## CuGa2S4 (space group I-4)
PBEsol results
unit cell volume (14 atoms): 273.1 Å³

## face-centered cubic yttrium
PBEsol results
unit cell volume: 122.9 Å³
number of atoms in the cell: 4
volume per atom: 30.72 Å³

## AgBSe<sub>2</sub> (space group I-42d, no. 122)
r²SCAN+rVV10 results
unit cell volume (Z = 4): 301.4 Å³
volume per atom: 18.84 Å³

## Rb2ClF (space group P4/mmm)
LAK results
unit cell volume (Z = 1): 120.1 Å³

## Sr2Pt2AlGa3Si2 (space group C2)
r2SCAN results
unit cell volume (20 atoms): 394.3 Å³

## Li<sub>3</sub>H<sub>2</sub>F (space group P-3m1, no. 164)
r²SCAN+D3(BJ)+SOC results
unit cell volume (Z = 1): 46.55 Å³
volume per atom: 7.758 Å³

## Ti<sub>5</sub>Ga<sub>3</sub> (space group Cmmm, no. 65)
PBEsol results
unit cell volume (16 atoms): 247.7 Å³
volume per atom: 15.48 Å³

## MnGeO<sub>4</sub> (space group Cmmm, no. 65)
r²SCAN+U results
unit cell volume: 111.6 Å³
number of atoms in the cell: 12

## Na<sub>2</sub>TiO<sub>3</sub> (space group P2<sub>1</sub>/c, no. 14)
r2SCAN results
unit cell volume: 318.2 Å³
number of atoms in the cell: 24
volume per atom: 13.26 Å³

## CuPt<sub>3</sub>Co<sub>4</sub>O<sub>8</sub> (space group R-3m, no. 166)
PBEsol results
unit cell volume (hexagonal axes): 478.6 Å³
number of atoms in the cell: 48
volume per atom: 9.970 Å³

## WRh<sub>3</sub> (space group P6<sub>3</sub>/mmc, no. 194)
r2SCAN results
unit cell volume: 112.3 Å³
number of atoms in the cell: 8
volume per atom: 14.04 Å³

## olivine cobalt(II) orthosilicate
r²SCAN+D3 results
remark: D3 may have made this false
unit cell volume: 291.2 Å³
number of formula units Z: 4

## MoNiAg<sub>2</sub>Al<sub>6</sub> (space group Amm2, no. 38)
PBEsol results
unit cell volume (Z = 2): 296.7 Å³

## Ca2Ir3Rh (space group R-3m)
r2SCAN results
unit cell volume (hexagonal axes): 320.7 Å³
number of atoms in the cell: 18

## rock-salt HgTe (space group Fm-3m)
PBEsol results
unit cell volume (8 atoms): 216.6 Å³

## BaNbPO<sub>2</sub> (space group P4/mmm, no. 123)
PBEsol results
unit cell volume (Z = 1): 84.54 Å³
volume per atom: 16.91 Å³

## RbPbLaCl6 (space group P-31c)
r²SCAN+rVV10 results
unit cell volume: 634.0 Å³
number of formula units Z: 2

## Sr<sub>2</sub>Bi<sub>2</sub>Cu<sub>2</sub>S<sub>4</sub>TeSe (space group Amm2, no. 38)
PET-MAD-S 1.6 (machine-learned potential) results
unit cell volume: 609.4 Å³
number of atoms in the cell: 24
volume per atom: 25.39 Å³

## TlAlPAs (space group P3m1, no. 156)
PET-OMat-S+D3(BJ) (machine-learned potential) results
unit cell volume (Z = 1): 99.33 Å³

## PtInGa (space group F-43m, no. 216)
LDA results
unit cell volume (Z = 4): 230.5 Å³
volume per atom: 19.21 Å³

## pilsenite (Bi<sub>4</sub>Te<sub>3</sub>) (space group R-3m, no. 166)
GFN1-xTB (tight binding) results
unit cell volume (hexagonal axes): 659.5 Å³
number of formula units Z: 3
volume per atom: 31.41 Å³

## Hf<sub>2</sub>NS (space group P6<sub>3</sub>/mmc, no. 194)
revTPSS results
unit cell volume: 113.3 Å³
number of atoms in the cell: 8
volume per atom: 14.16 Å³

## Mo2TiSe6 (space group P-3m1)
rev-vdW-DF2 results
unit cell volume (Z = 1): 184.9 Å³

## CsCl-type YAu
SCAN results
unit cell volume (2 atoms): 45.10 Å³
volume per atom: 22.55 Å³